Formula	Symmetry	Functional	Result
Fe2AlV	Cmmm	MACE-MPA-0 (machine-learned potential)	unit-cell volume 93.90 Å³; number of atoms in the cell 8; volume per atom 11.74 Å³
Hf3WN4	Cmmm	HISS	unit-cell volume (Z = 2) 177.3 Å³
CoGe (cobalt monogermanide)	Pm-3m	DFT-PBEsol	unit-cell volume (Z = 1) 23.98 Å³
SmRh3B2	P6/mmm	DFT-r2SCAN	unit-cell volume (Z = 1) 79.74 Å³; volume per atom 13.29 Å³
Ba4CaSiOTe2	I4/mcm	r2SCAN+rVV10	unit-cell volume 1242 Å³; number of formula units Z 4
Cu2GeSeTe2	Cm	PET-OMAD-S (machine-learned potential)	unit-cell volume (Z = 2) 295.1 Å³
Sc6RuIr5	Cmmm	DFT-r2SCAN	unit-cell volume (Z = 2) 395.5 Å³
Pd6InPb	P4/mmm	MACE-MPA-0 (machine-learned potential)	unit-cell volume (Z = 1) 137.5 Å³; volume per atom 17.19 Å³
Sr3IrCl3	Pm-3m	DFT-r2SCAN	unit-cell volume 210.1 Å³; number of formula units Z 1
Y3Au2Ga	P4/mmm	rev-vdW-DF2	unit-cell volume 136.9 Å³; number of formula units Z 1
Pb4Se2STe	Cm	DFT-r2SCAN	unit-cell volume 479.9 Å³; number of atoms in the cell 16; volume per atom 29.99 Å³
Zr2HgGa	P4/mmm	DFT-r2SCAN	unit-cell volume 79.31 Å³; number of formula units Z 1
Sr2LiAgIn4Sn2	Amm2	HSE03	unit-cell volume 543.5 Å³; number of atoms in the cell 20
InGaSe2	P-3m1	optB88-vdW	unit-cell volume 227.0 Å³; number of atoms in the cell 8; volume per atom 28.37 Å³
Ba3Cd3SbAs2H3	R3	r2SCAN+SOC	unit-cell volume (hexagonal axes, 36 atoms) 870.7 Å³
MnHfO3	R3c	r2SCAN+U	unit-cell volume (hexagonal axes) 361.5 Å³; number of atoms in the cell 30
Sr4Si4C3	P21	DFT-r2SCAN	unit-cell volume (Z = 2) 503.1 Å³
Cs2SrBr2Cl2	I4/mmm	r2SCAN+rVV10	unit-cell volume (Z = 2) 562.5 Å³
Mg2ScAl3O8	R-3m	DFT-PBEsol	unit-cell volume (hexagonal axes, 42 atoms) 424.3 Å³
ZrNiCuSi2	I-4m2	SG4	unit-cell volume (Z = 2) 137.0 Å³; volume per atom 13.70 Å³
epsilon-indium(II) selenide	-	DFT (LDA)	unit-cell volume 221.2 Å³; number of atoms in the cell 8; volume per atom 27.66 Å³
AlTh2ON3	I4mm	DFT-r2SCAN	unit-cell volume 183.7 Å³; number of atoms in the cell 14
Ca2HoTaO6	P21/c	r2SCANh	unit-cell volume 258.4 Å³; number of formula units Z 2; volume per atom 12.92 Å³
ZnGaCN3	Cc	HSE06+D3	unit-cell volume 247.0 Å³; number of formula units Z 4